First-principles data

Al6CoGa2(10-10) surface (P-62m), 5.9 Å slab
functional: HSE03
remark: doubtful
work function φ: 4.38 eV

AuIn6Pd5(0 0 1) surface (P2/m), 20.9 Å slab
functional: optB88-vdW
work function φ: 4.71 eV

As2CdSn2(10-11) surface (R-3m), terminated by Sn over As
functional: r2SCAN+rVV10
work function φ: 4.78 eV

Ni2SnTe2, sheet, two layers, parallel, Te over Te
functional: HSE06+D3(BJ)
work function φ: 5.17 eV

TiAl3-type Pd3Ta(0 0 1) surface
functional: r2SCAN
work function φ: 4.25 eV

Ag2GeSiSr(1 0 1) surface (I4mm), terminated by a half layer of Sr over Ag and Ge
functional: r2SCAN
work function φ: 2.52 eV

CoSSe (P3m1), atomically thin sheet, 3-layer-thick film
functional: r2SCAN
remark: doubtful
work function φ: 5.61 eV

HfZn8(1 1 0) surface (I4/mmm), 11.7 Å slab
functional: r2SCAN+SOC
work function φ: 4.35 eV

NiSiW(1 1 1) surface (Pnma), spin polarisation off
functional: r2SCAN
work function φ: 4.71 eV

ErRh3Si2(1 0 1) surface (Imma), terminated by Rh over 2 Si
functional: r2SCAN
work function φ: 4.63 eV

Ni4Pd(1 1 0) surface (I4/m), 12.0 Å slab
functional: PBEsol
work function φ: 4.57 eV

Hf2Zr3P2Te4 (R-3m), (0001) surface, ending in Te over Hf
functional: r2SCAN+rVV10
work function φ: 5.19 eV